1. PbSi7 in P3m1, #156: DFT (r2SCAN) (remark: doubtful; metallic, and in good metals electrons carry most of the heat; the lattice part leaves out scattering by electrons, so may be too high) c-axis component of the lattice thermal conductivity tensor at 300 K 8.930 W/m·K